Computed values

1. monoclinic HfO2, H at an interstitial site: DFT-HSE06 (+/−) level relative to the valence band maximum 4.03 eV, (+/−) level's depth below the conduction band minimum 1.69 eV
2. Cu2BeSnS4 in I-42m, Al atom occupying a Be lattice site: DFT-HSE06 (remark: further charges may be stable) (+/0) level relative to the valence band maximum 1.13 eV, (+/0) level's depth below the conduction band minimum 0.03 eV
3. ordered Hg0.75Cd0.25S in I-42m, Ho atom occupying a Hg lattice site, crystallographic site 4d, (x, y, z) = (0, 0.5, 0.25): r2SCAN+rVV10 with HSE06 band edges (remark: 4f levels left out) (+/0) level relative to the valence band maximum 0.82 eV, (+/0) level's depth below the conduction band minimum 0.00 eV
4. β-Si3N4 in P63/m, Zr on Si's site: PBE0 (remark: some electrons of Zr_Si(-2) may be the host's own) (−/2−) level relative to the valence band maximum 5.53 eV
5. ordered Cd0.25Zn0.75Se in Amm2, Se antisite on the Zn site, site multiplicity 4, Wyckoff letter e, coordinates 0.5 0.25 0.25: r2SCAN+rVV10 with HSE06 band edges (remark: further charges may be stable) (2+/+) level relative to the valence band maximum 0.10 eV, (2+/+) level's depth below the conduction band minimum 1.93 eV, (+/0) level relative to the valence band maximum 0.40 eV, (+/0) level's depth below the conduction band minimum 1.63 eV, (0/2−) level relative to the valence band maximum 1.57 eV, (0/2−) level's depth below the conduction band minimum 0.46 eV
6. Bi2Si2O7 in C2/m, vanadium atom occupying a Bi lattice site: DFT-HSE06 (2+/+) level relative to the valence band maximum 0.15 eV, (2+/+) level's depth below the conduction band minimum 3.33 eV, (+/0) level relative to the valence band maximum 1.03 eV, (+/0) level's depth below the conduction band minimum 2.45 eV, (0/−) level relative to the valence band maximum 2.54 eV, (0/−) level's depth below the conduction band minimum 0.94 eV
7. Mg2GaSbN4 in Pmn2_1, N vacancy defect, Wyck. 2a, frac. coords. 0 0.34 0.13: DFT-HSE06 (remark: further charges may be stable) (2+/+) level relative to the valence band maximum 0.09 eV, (2+/+) level's depth below the conduction band minimum 2.56 eV, (+/0) level relative to the valence band maximum 2.61 eV, (+/0) level's depth below the conduction band minimum 0.03 eV
8. In6TeO12 in R-3, In vacancy defect: r2SCAN with HSE06 band edges (remark: further charges may be stable) (0/2−) level relative to the valence band maximum 1.89 eV, (0/2−) level's depth below the conduction band minimum 0.98 eV, (2−/3−) level relative to the valence band maximum 1.93 eV, (2−/3−) level's depth below the conduction band minimum 0.95 eV
9. full-Heusler Fe2TiSi, Ga atom occupying a Si lattice site: r2SCAN with HSE06 band edges (0/−) level relative to the valence band maximum 0.00 eV, (0/−) level's depth below the conduction band minimum 1.93 eV
10. Si-I, Zn–Ni complex (Zn_Si–Ni_i): DFT-HSE06 (remark: at or just beyond a band edge in HSE06) (+/0) level relative to the valence band maximum 0.00 eV, (+/0) level's depth below the conduction band minimum 1.14 eV, (−/2−) level relative to the valence band maximum 1.19 eV, (−/2−) level's depth below the conduction band minimum -0.04 eV
11. cubic ZnTe, Zr atom occupying a Zn lattice site: DFT-HSE06 (2+/+) level relative to the valence band maximum 0.66 eV, (2+/+) level's depth below the conduction band minimum 1.67 eV, (+/0) level relative to the valence band maximum 1.43 eV, (+/0) level's depth below the conduction band minimum 0.89 eV
12. chalcopyrite CuGaSe2, Tm atom occupying a Cu lattice site: r2SCAN with HSE06 band edges (remark: further charges may be stable; 4f levels left out) (2+/+) level relative to the valence band maximum 1.31 eV, (2+/+) level's depth below the conduction band minimum 0.04 eV, (+/0) level relative to the valence band maximum 1.32 eV, (+/0) level's depth below the conduction band minimum 0.03 eV
13. Li3Zn2SbO6 in C2/m, Zn vacancy defect: r2SCAN with HSE06 band edges (remark: further charges may be stable) (−/2−) level relative to the valence band maximum 1.28 eV, (−/2−) level's depth below the conduction band minimum 3.27 eV
14. Ag2O3 in Fdd2, interstitial Li: r2SCAN with HSE06 band edges (+/0) level relative to the valence band maximum 1.68 eV, (+/0) level's depth below the conduction band minimum 0.07 eV
15. Zn2VN3 in Cmc2_1, vanadium antisite on the Zn site: DFT-HSE06 (remark: further charges may be stable) (3+/2+) level relative to the valence band maximum 0.69 eV, (3+/2+) level's depth below the conduction band minimum 1.65 eV, (2+/+) level relative to the valence band maximum 1.37 eV, (2+/+) level's depth below the conduction band minimum 0.97 eV
16. hexagonal La2O3 in P-3m1, Ge on La's site next to N on O's site: DFT-r2SCAN (remark: Ge_La–N_O(+8) may not be converged; Ge_La–N_O(+6) may not be converged) (8+/6+) level relative to the valence band maximum -0.32 eV
17. ordered Ga0.5Al0.5N in I-42d, H at an interstitial site: DD-RSH-CAM (+/−) level relative to the valence band maximum 3.49 eV, (+/−) level's depth below the conduction band minimum 1.38 eV
18. ZrP2S6 in P42/m, S vacancy, site 4j at 0.18 0.84 0: DD-RSH-CAM (remark: From another starting structure this defect rearranged the whole cell, so a lower form exists, its energies are upper limits, and its levels may be wrong) (2+/+) level relative to the valence band maximum 0.21 eV, (2+/+) level's depth below the conduction band minimum 2.83 eV, (+/0) level relative to the valence band maximum 0.69 eV, (+/0) level's depth below the conduction band minimum 2.35 eV
19. RbCdCl3 in Pnma, O on Cl's site, site 4c at 0.47 0.25 0.1: r2SCAN+rVV10 with HSE06 band edges (+/0) level relative to the valence band maximum 1.14 eV, (+/0) level's depth below the conduction band minimum 3.98 eV, (0/−) level relative to the valence band maximum 2.14 eV, (0/−) level's depth below the conduction band minimum 2.98 eV
20. wurtzite GaN in P6_3mc, Be–vacancy complex (Be_Ga–Vac_Ga): DFT-r2SCAN (remark: Be_Ga–v_Ga(0) can rearrange into a lower defect; Be_Ga–v_Ga can rearrange into a lower defect) (0/−) level relative to the valence band maximum 0.43 eV
21. chalcopyrite CuAlSe2 in I-42d, Al vacancy: DFT-HSE06 (remark: further charges may be stable) (−/2−) level relative to the valence band maximum 0.98 eV, (−/2−) level's depth below the conduction band minimum 1.30 eV, (2−/3−) level relative to the valence band maximum 1.42 eV, (2−/3−) level's depth below the conduction band minimum 0.86 eV
22. Ca2Ta2O7 in C2/m, interstitial Ta: DD-RSH-CAM (2+/+) level relative to the valence band maximum 5.70 eV, (2+/+) level's depth below the conduction band minimum 2.67 eV, (+/0) level relative to the valence band maximum 5.82 eV, (+/0) level's depth below the conduction band minimum 2.55 eV
23. Au(SeO3)Cl in P-1, C atom occupying an O lattice site, crystallographic site 2i, (x, y, z) = (0.09, 0.0, 0.68): r2SCAN+rVV10 with HSE06 band edges (2+/+) level relative to the valence band maximum 0.62 eV, (2+/+) level's depth below the conduction band minimum 2.14 eV
24. BaAu2SnS4 in C222_1, Au antisite on the Ba site: r2SCAN+rVV10 with HSE06 band edges (0/−) level relative to the valence band maximum 0.23 eV, (0/−) level's depth below the conduction band minimum 1.24 eV, (−/2−) level relative to the valence band maximum 1.37 eV, (−/2−) level's depth below the conduction band minimum 0.11 eV